rhombohedral Al1 Cu1 [R-3m] was studied in GGA-PBEsol, where its compression modulus equals 115 GPa.

Within r2SCAN meta-GGA, M'-ytterbium tantalate is found to have a compression modulus of 155 GPa.

Within GGA-PBEsol, tetragonal ordered Si<sub>0.5</sub>Ge<sub>0.25</sub>Sn<sub>0.25</sub> [P-4m2] (under biaxial strain of -0.5% in the (001) plane) is found to have a compression modulus of 72 GPa.

AcF3 [P63/m] was studied in r2SCAN meta-GGA, where its compression modulus equals 46 GPa.

In experiments on Sb (R-3m), the bulk modulus is 38.3 GPa (measurement temperature between 1 and 300 K). gray antimony (Sb) was studied in GGA-PBEsol, where its compression modulus equals 45 GPa.

rhombohedral F6 Ni1 Pd1 [R-3] was studied in r2SCAN meta-GGA, where its compression modulus equals 52 GPa.

Within PET-OMAD-S (machine-learned potential), cubic La4 P1 Se3 [Pm-3m] is found to have a compression modulus of 75 GPa.

Within r2SCAN meta-GGA, trigonal Al2 Au1 Cu1 [P3m1] is found to have a compression modulus of 119 GPa.